We ran r2SCAN+U on orthorhombic Ni2La3BaO8 in #38 and found that its electron effective mass m* is 0.49 m₀.
When orthorhombic SnBa2S4 in #33 is calculated with r2SCAN+rVV10, the electron effective mass m* is 4.90 m₀.
When monoclinic BiBa2AsO2Te3 in #8 is calculated with GGA-PBEsol (remark: doubtful), the electron effective mass m* is 0.22 m₀.
When RbInS2 in I4/mcm is calculated with AM05, the electron effective mass m* is 0.28 m₀.